{"formula": "tetragonal WCu3", "sg": "#139", "xc": "MACE-MPA-0 (machine-learned potential)", "cell volume [Å³]": 103.2, "number of atoms in the cell": 8}
{"formula": "tetragonal SrTaRh2", "sg": "#123", "xc": "r²SCAN", "cell volume (4 atoms) [Å³]": 77.96}
{"formula": "monoclinic NaGeO(AsO4)", "sg": "#15", "xc": "r²SCAN", "cell volume [Å³]": 354.2, "number of formula units Z": 4}
{"formula": "C15 SrRh2", "xc": "GGA-PBE", "cell volume (Z = 8) [Å³]": 466.1}
{"formula": "tetragonal HfTiN2", "sg": "#123", "xc": "LDA", "cell volume [Å³]": 40.63, "number of formula units Z": 1}
{"formula": "rhombohedral MgZn4SeTe4", "sg": "#160", "xc": "PET-OMat-S+D3(BJ) (machine-learned potential)", "cell volume (hexagonal axes) [Å³]": 838.8, "number of atoms in the cell": 30, "volume per atom [Å³]": 27.96}
{"formula": "Hf4Ti2TlPbB10", "sg": "P3m1", "xc": "r²SCAN", "cell volume (Z = 1) [Å³]": 211.7, "volume per atom [Å³]": 11.76}
{"formula": "V2Zn2C", "sg": "R-3m", "xc": "PET-OMat-S (machine-learned potential)", "cell volume (hexagonal axes) [Å³]": 191.4, "number of formula units Z": 3}
{"formula": "monoclinic ZrSSe", "sg": "#10", "xc": "PET-MAD-S 1.6+D3(BJ) (machine-learned potential)", "cell volume [Å³]": 145.3, "number of formula units Z": 2, "volume per atom [Å³]": 24.21}
{"formula": "cubic BaTe", "sg": "#216", "xc": "r²SCAN", "cell volume (8 atoms) [Å³]": 479.4, "volume per atom [Å³]": 59.92}
{"formula": "orthorhombic RbMg3ZnPAs2", "sg": "#25", "xc": "PET-OMat-S+D3(BJ) (machine-learned potential)", "cell volume [Å³]": 187.3, "number of formula units Z": 1}
{"formula": "orthorhombic FeBiBr", "sg": "#31", "xc": "GGA-PBEsol", "cell volume [Å³]": 132.8, "number of formula units Z": 2}
{"formula": "rhombohedral TbThC", "sg": "#160", "xc": "optB86b-vdW", "cell volume (hexagonal axes) [Å³]": 210.2, "number of atoms in the cell": 9, "volume per atom [Å³]": 23.35}
{"formula": "La2ScPt4Sn3", "sg": "P-4m2", "xc": "r²SCAN", "cell volume (10 atoms) [Å³]": 227.8}
{"formula": "ferroelectric LiTaO3", "sg": "#161", "xc": "PET-OMat-S (machine-learned potential)", "cell volume (hexagonal axes) [Å³]": 324.8, "number of formula units Z": 6}
{"formula": "monoclinic SrMg3GeN4", "sg": "#8", "xc": "r²SCAN", "cell volume [Å³]": 236.2, "number of formula units Z": 2}